Calculated properties

1. KCrO2 in P63/mmc: DFT-r2SCAN density ρ 4.29 g/cm^3, atomization energy per atom 4.66 eV atom⁻¹
2. ScMn2Pt4Ga in Cmmm: DFT-PBE density ρ 13.46 g/cm^3, signed distance to the hull of all other phases (positive above) 35 meV atom⁻¹, atomization energy per atom 5.28 eV atom⁻¹, DOS(EF) 0.28 per eV per atom
3. CaSe in P63/mmc: DFT-r2SCAN density ρ 3.73 g/cm^3, signed distance to the hull of all other phases (positive above) 77 meV atom⁻¹, atomization energy per atom 4.55 eV atom⁻¹; vs lab value: CaSe (Fm-3m): density = 3.82 g/cm³, cohesive energy = 776 kJ/mol (heats of formation)
4. CeTl in No. 123: DFT-r2SCAN density ρ 9.62 g/cm^3, signed distance to the hull of all other phases (positive above) -35 meV atom⁻¹, atomization energy per atom 3.46 eV atom⁻¹, DOS(EF) 1.04 per eV per atom
5. NiAlSi in F-43m: DFT-r2SCAN density ρ 4.59 g/cm^3, signed distance to the hull of all other phases (positive above) -10 meV atom⁻¹, atomization energy per atom 4.83 eV atom⁻¹, DOS(EF) 0.33 per eV per atom
6. Ca6Zr5TiF36 in No. 164: PBE0 density ρ 2.58 g/cm^3, signed distance to the hull of all other phases (positive above) 1 meV atom⁻¹
7. Ce2SeF4 in No. 166: DFT-r2SCAN density ρ 6.29 g/cm^3, signed distance to the hull of all other phases (positive above) -4 meV atom⁻¹, atomization energy per atom 5.90 eV atom⁻¹
8. ordered Rb0.2K0.8Cl in No. 12: r2SCAN+rVV10 density ρ 2.01 g/cm^3, signed distance to the hull of all other phases (positive above) 55 meV atom⁻¹, atomization energy per atom 3.34 eV atom⁻¹
9. RbReO4 in I41/a: DFT-PBE density ρ 4.57 g/cm^3, signed distance to the hull of all other phases (positive above) -257 meV atom⁻¹, atomization energy per atom 5.47 eV atom⁻¹; vs lab value: density = 4.99 g/cm³ (H0_4)
10. ZrSiO in No. 129: DFT-r2SCAN density ρ 5.66 g/cm^3, signed distance to the hull of all other phases (positive above) 260 meV atom⁻¹, atomization energy per atom 6.34 eV atom⁻¹, DOS(EF) 0.18 per eV per atom
11. TaCuB4 in No. 191: DFT-r2SCAN density ρ 8.80 g/cm^3, signed distance to the hull of all other phases (positive above) 221 meV atom⁻¹, atomization energy per atom 6.25 eV atom⁻¹, DOS(EF) 0.24 per eV per atom
12. Ta3B in No. 63: DFT-r2SCAN density ρ 15.36 g/cm^3, signed distance to the hull of all other phases (positive above) 119 meV atom⁻¹, atomization energy per atom 7.86 eV atom⁻¹, DOS(EF) 0.47 per eV per atom
13. Ag2ZnSe2 in No. 4: r2SCAN+rVV10 density ρ 6.92 g/cm^3, signed distance to the hull of all other phases (positive above) 51 meV atom⁻¹, atomization energy per atom 3.04 eV atom⁻¹, DOS(EF) 0.01 per eV per atom
14. ordered In0.75Ga0.25N in No. 121: DFT-r2SCAN density ρ 6.76 g/cm^3, signed distance to the hull of all other phases (positive above) 33 meV atom⁻¹, atomization energy per atom 3.85 eV atom⁻¹
15. Y4CAsS2 in I4/mmm: DFT-r2SCAN density ρ 5.00 g/cm^3, atomization energy per atom 5.83 eV atom⁻¹, DOS(EF) 0.20 per eV per atom
16. Mn2O3 in Pbcn: r2SCAN+U density ρ 5.22 g/cm^3, signed distance to the hull of all other phases (positive above) 61 meV atom⁻¹; vs lab value: Mn2O3 (cubic, Ia-3): density = 4.81 g/cm³ (specific gravity)
17. Sc2In4N in No. 38: DFT-r2SCAN density ρ 6.58 g/cm^3, atomization energy per atom 3.71 eV atom⁻¹, DOS(EF) 0.407 per eV per atom
18. ZrMoI2Br4 in No. 12: r2SCAN+U+rVV10 density ρ 4.85 g/cm^3, signed distance to the hull of all other phases (positive above) 59 meV atom⁻¹
19. Mn4O5 in No. 11: DFT-r2SCAN density ρ 4.93 g/cm^3, atomization energy per atom 5.02 eV atom⁻¹
20. La2FeGe6 in No. 38: DFT-r2SCAN density ρ 6.52 g/cm^3, signed distance to the hull of all other phases (positive above) 92 meV atom⁻¹, atomization energy per atom 4.40 eV atom⁻¹, DOS(EF) 0.46 per eV per atom
21. KBi2FeO6 in No. 4: DFT-r2SCAN density ρ 7.53 g/cm^3, signed distance to the hull of all other phases (positive above) 57 meV atom⁻¹, atomization energy per atom 4.06 eV atom⁻¹
22. MnFe2B3 in No. 5: DFT-r2SCAN density ρ 6.71 g/cm^3, signed distance to the hull of all other phases (positive above) 1 meV atom⁻¹, atomization energy per atom 5.53 eV atom⁻¹, DOS(EF) 0.40 per eV per atom
23. Na3SbSeS3 in No. 160: DFT-PBEsol density ρ 3.26 g/cm^3
24. Li2IrSn in F-43m: DFT-r2SCAN density ρ 8.89 g/cm^3, atomization energy per atom 3.81 eV atom⁻¹, DOS(EF) 0.37 per eV per atom
25. CsLaYbTe3 in Cmcm: DFT-PBE density ρ 5.09 g/cm^3, signed distance to the hull of all other phases (positive above) 130 meV atom⁻¹, atomization energy per atom 3.70 eV atom⁻¹
26. TaCoOs in P63/mmc: DFT-r2SCAN density ρ 17.29 g/cm^3, atomization energy per atom 7.16 eV atom⁻¹, DOS(EF) 0.44 per eV per atom
27. Ba2CdB6O12 in No. 148: r2SCAN+rVV10 density ρ 4.28 g/cm^3, signed distance to the hull of all other phases (positive above) 9 meV atom⁻¹, atomization energy per atom 6.44 eV atom⁻¹
28. rock-salt TiN in No. 225, +2.4% uniaxial strain along [001]: DFT-PBEsol density ρ 5.441 g/cm^3, avg. NN distance rNN 2.094 Å, minimum distance from Ti to its nearest neighbors 2.094 Å, first-shell Ti bond distance (max.) 2.152 Å, ⟨ε⊥⟩ -0.355 %; vs lab value: unstrained TiN (cubic, Fm-3m): density = 5.39 g/cm³ (298 K, from lattice constants)
29. Ba(BrO3)2 in C2/c: DFT-PBE density ρ 3.74 g/cm^3, signed distance to the hull of all other phases (positive above) 56 meV atom⁻¹, atomization energy per atom 3.30 eV atom⁻¹
30. Ca3C6ICl5 in No. 160: r2SCAN+rVV10 density ρ 2.57 g/cm^3, signed distance to the hull of all other phases (positive above) 29 meV atom⁻¹, atomization energy per atom 5.62 eV atom⁻¹, DOS(EF) 0.00 per eV per atom
31. RbOCN in No. 123: DFT-r2SCAN density ρ 2.79 g/cm^3, signed distance to the hull of all other phases (positive above) 25 meV atom⁻¹, atomization energy per atom 5.05 eV atom⁻¹
32. ThIr3P in I4mm: DFT-PBEsol density ρ 16.41 g/cm^3, DOS(EF) 0.65 per eV per atom